DFT results

r²SCAN gives monoclinic Sr2ZrTiO6 (C2/m) (-0.8% biaxial strain in the (001) plane) a longest Sr bond length in the first coordination shell of 2.636 Å and an out-of-plane strain ε⊥ for the (001) orientation of 0.594 %.